DFT results

Ho1 N3 O9 (P2_1/c)
functional: r2SCAN+rVV10
mean Ho Bader volume: 12.3 Å3
mean N Bader volume: 5.7 Å3
mean O Bader volume: 14.0 Å3

Be1 Cl4 Ga1 K1 (P2_1/m)
functional: r2SCAN+rVV10
mean K Bader volume: 20.2 Å3
mean Be Bader volume: 1.8 Å3
mean Ga Bader volume: 25.5 Å3
mean Cl Bader volume: 31.2 Å3

Ti1 W1 (Pmma)
functional: r²SCAN
mean Ti Bader volume: 11.5 Å3
mean W Bader volume: 21.0 Å3

Ca1 Ir1 Mg1 (Pnma)
functional: r²SCAN
mean Ca Bader volume: 13.8 Å3
mean Mg Bader volume: 6.9 Å3
mean Ir Bader volume: 41.4 Å3